{"formula": "In4AlP2Sb3", "sg": "Imm2", "case": "(010) surface, 6.6 Å film", "xc": "HSE06", "CBM depth below vacuum [eV]": 4.5}
{"formula": "Ag2 Cl3 Na1(001)", "sg": "I4/mmm, tetragonal", "case": "16.4 Å film", "xc": "PBEsol", "CBM depth below vacuum [eV]": 4.4}
{"formula": "InGaTe2", "sg": "P-3m1", "case": "sheet, 3 layers", "xc": "HSE06+D3", "remark": "doubtful", "CBM depth below vacuum [eV]": 4.0}
{"formula": "Cu1 Ga1 S1 Te1(110)", "sg": "I2_12_12_1, orthorhombic", "case": "top layer CuGaS2, then CuGaTe2, from the bulk band edges", "xc": "HSE06", "CBM depth below vacuum [eV]": 4.2}
{"formula": "BaCu2S2", "sg": "Pnma", "case": "(001) surface, ending in CuS over Cu, from the bulk band edges", "xc": "HSE06", "CBM depth below vacuum [eV]": 2.7}
{"formula": "Ag3 Bi1 Te3(10-10)", "sg": "R-3, rhombohedral", "case": "top layer Ag3 Bi1 Te3, then Ag3 Bi1 Te3, from the bulk band edges", "xc": "r2SCAN+rVV10", "CBM depth below vacuum [eV]": 4.2}
{"formula": "La1 O2(010)", "sg": "C2/m, monoclinic", "case": "10.2 Å film", "xc": "r2SCAN", "CBM depth below vacuum [eV]": 0.7}
{"formula": "tetragonal strontium nickel tungstate(001)", "case": "top layer NiWO4, then Sr2O2, from the bulk band edges", "xc": "HSE06", "CBM depth below vacuum [eV]": 2.6}